a-ZrSiO<sub>4</sub>, point defect Ge<sub>Si</sub>, ⟨…⟩ over sites by r2SCAN meta-GGA (remark: the same calculation in HSE06 failed its lab check; a learned potential made the glass) => trap level E<sub>t</sub> − E<sub>v</sub> (+/0) 0.10 eV, trap level E<sub>t</sub> − E<sub>v</sub> (0/-) 4.11 eV, trap level E<sub>t</sub> − E<sub>v</sub> (-/2-) 2.58 eV, trap level E<sub>t</sub> − E<sub>v</sub> (0/2-) 3.35 eV
AgHg2GaS4 (I-42m), Hg on Ag's site by r2SCAN with HSE06 band edges => trap level E<sub>t</sub> − E<sub>v</sub> (+/0) 1.18 eV, trap depth E<sub>c</sub> − E<sub>t</sub> (+/0) 0.01 eV
La2 Mg1 Te5 Zn1 (No. 36), point defect v<sub>Zn</sub> by r2SCAN+rVV10 with HSE06 band edges (remark: further charges may be stable) => trap level E<sub>t</sub> − E<sub>v</sub> (2+/0) 0.04 eV, trap depth E<sub>c</sub> − E<sub>t</sub> (2+/0) 1.33 eV, trap level E<sub>t</sub> − E<sub>v</sub> (0/2-) 0.49 eV, trap depth E<sub>c</sub> − E<sub>t</sub> (0/2-) 0.88 eV
Ga3 In1 N4 (No. 156), point defect v<sub>Ga</sub>, on the 1b lattice site, (x, y, z) = (1/3, 2/3, 0.26) by HSE06 hybrid DFT (remark: further charges may be stable) => trap level E<sub>t</sub> − E<sub>v</sub> (+/-) 0.68 eV, trap depth E<sub>c</sub> − E<sub>t</sub> (+/-) 1.18 eV, trap level E<sub>t</sub> − E<sub>v</sub> (-/2-) 1.40 eV, trap depth E<sub>c</sub> − E<sub>t</sub> (-/2-) 0.46 eV, trap level E<sub>t</sub> − E<sub>v</sub> (2-/3-) 1.82 eV, trap depth E<sub>c</sub> − E<sub>t</sub> (2-/3-) 0.04 eV
Bi1 Rh1 S1 (No. 198), point defect As<sub>S</sub> by r2SCAN with HSE06 band edges => trap level E<sub>t</sub> − E<sub>v</sub> (0/-) 0.01 eV, trap depth E<sub>c</sub> − E<sub>t</sub> (0/-) 0.93 eV
Mg1 O1 (No. 225), B<sub>Mg</sub>–H<sub>i</sub> center by HSE06 hybrid DFT (remark: at or just beyond a band edge in HSE06) => trap level E<sub>t</sub> − E<sub>v</sub> (0/2-) 6.66 eV, trap depth E<sub>c</sub> − E<sub>t</sub> (0/2-) -0.12 eV
NaZnPO4 (P21/c), Mn on Zn's site by HSE06 hybrid DFT => trap level E<sub>t</sub> − E<sub>v</sub> (+/0) 1.27 eV, trap depth E<sub>c</sub> − E<sub>t</sub> (+/0) 4.60 eV
HfSiO4 (I41/amd), Al on Si's site by HSE06 hybrid DFT (remark: further charges may be stable) => trap level E<sub>t</sub> − E<sub>v</sub> (0/-) 0.66 eV, trap depth E<sub>c</sub> − E<sub>t</sub> (0/-) 6.57 eV